Calculated properties

formula & symmetry & system & functional & remark & result & observed \\
\hline
Lu$_{2}$O$_{5}$Zr & Cmcm, #63 & H$_{i}$ & DD-RSH-CAM & further charges may be stable & (+/−) transition level above the valence band 5.30 eV; (+/−) transition level below the conduction band 2.06 eV & - \\
Rb$_{2}$S$_{3}$ & Cmc2$_{1}$, #36 & temp. 300 K & r2SCAN+rVV10 & - & a-axis lattice thermal conductivity of a single 100 nm grain 0.75 W/m-K; lattice contribution to the thermal conductivity along b within one grain of size 100 nm 0.82 W/m-K; intragrain lattice thermal conductivity along c for a grain size of 100 nm 0.60 W/m-K & - \\
Zr2O(PO4)2 & Cmce & - & r2SCAN+rVV10 & - & ΔE$_{f}$ -3.1 eV atom⁻¹ & - \\
Fe$_{2}$Ni$_{5}$Si & Pbam, #55 & - & r²SCAN & - & plasma frequency ω$_{p}$ 4.55 eV; square root of the mean-square Fermi velocity 3.27 ×10⁵ m/s; product of electrical resistivity ρ and carrier mean free path λ 11.7 ×10⁻¹⁶ Ω m²; lowest plasma frequency ω$_{p}$ 4.25 eV; ħω_p (max) 5.05 eV; figure of merit ρλ along the optimal transport axis 9.92 ×10⁻¹⁶ Ω m² & - \\
La6ScMg5 & Cmmm & - & r²SCAN & - & La 5d orbital occupancy per atom 2.7; normalized first moment of the occupied La 5d projected density of states about E$_{F}$ -1.10 eV; La 4f orbital occupancy per atom 0.1; normalized first moment of the occupied La 4f projected density of states about E$_{F}$ -0.63 eV; Sc 3d orbital occupancy per atom 1.6; normalized first moment of the occupied Sc 3d projected density of states about E$_{F}$ -0.86 eV & - \\
AsAu$_{3}$S$_{3}$ & R3c, #161 & mobile holes (h⁺) & r2SCAN+SOC & - & highest power factor normalised by the relaxation time at room temperature 5.9 ×10¹⁰ W/(m K² s); highest power factor normalised by the relaxation time at 600 K 11 ×10¹⁰ W/(m K² s); highest power factor normalised by the relaxation time at 900 K 15 ×10¹⁰ W/(m K² s) & - \\
tetragonal DyNbO$_{4}$ & - & Dy$_{Nb}$ & DD-RSH-CAM & further charges may be stable; 4f levels left out & (3+/2+) triple donor level above the valence band 0.95 eV; (3+/2+) triple donor level below the conduction band 5.67 eV; (2+/2−) transition level above the valence band 2.02 eV; (2+/2−) transition level below the conduction band 4.60 eV & - \\
WMo3N4 & C2/m & -1% uniaxial strain along [001] & r²SCAN & - & longest N bond length in the first coordination shell 2.209 Å; mean transverse normal strain 0.240 % & - \\
Ba2MnZrS5 & Cmc21 & - & HSE06 & - & calculated energy band gap 1.7 eV & - \\
CrPPd$_{4}$Pt & P4/mmm, #123 & - & r²SCAN & - & average Bader volume of Cr 10.6 Å^3; average Bader volume of Pd 15.7 Å^3; average Bader volume of Pt 19.0 Å^3; average Bader volume of P 12.1 Å^3 & - \\
Ba$_{2}$MoNbO$_{6}$ & Fm$\bar{3}$m, #225 & - & HSE06 & - & largest site-resolved magnetic moment 1.54 μ_B; magnetisation μ$_{0M}$ 0.00 T; ferromagnetic stabilization energy relative to the lowest competing magnetic order -116 meV per magnetic atom & - \\
Br$_{3}$CuFeI & P1, #1 & - & r2SCAN+U+rVV10 & - & magnetic moment per atom 0.0 μB per atom & - \\
Sc5In2Te2 & Cmce & - & r²SCAN & - & principal EFG component V$_{zz}$ at the In site 7.88 ×10²¹ V/m²; indium electric field gradient (EFG) asymmetry parameter 0.00; absolute value of the nuclear quadrupole coupling constant of indium 147 MHz; frequency of the uppermost In NQR line 24.5 MHz; principal EFG component V$_{zz}$ at the Te site 2.94 ×10²¹ V/m²; tellurium electric field gradient (EFG) asymmetry parameter 0.62 & - \\
high-pressure δ-O$_{5}$V$_{2}$ & - & - & r2SCAN+SOC & - & intrinsic charge-carrier density (n$_{i}$, 900 K) 2.4e+16 cm⁻³ & - \\
bixbyite O$_{3}$Y$_{2}$ & - & - & HSE06 & - & calculated energy band gap 5.7 eV & band gap = 5.6 eV (approximate value) \\
BaFeSi$_{3}$ & I4mm, #107 & - & PBEsol & - & elastic constant C$_{33}$ 159.0 GPa; elastic constant C$_{44}$ 44.74 GPa; Hill-averaged Poisson ratio 0.311; longitudinal wave velocity of the polycrystalline aggregate 5.414 km/s; transverse acoustic velocity v$_{T}$ in polycrystalline form 2.836 km/s; Debye temperature (elastic) 361.4 K & - \\